r2SCAN+DMFT at 600 K with no U on the anions, paramagnetic, from the conductivity under 0.5 eV gives MgTi4N5 (C2/m) (double counting: following, bands: r2scan, kelvin: 600, wavelength: 5000) a DMFT plasma frequency from the optical conductivity below 0.5 eV of 4.93 eV.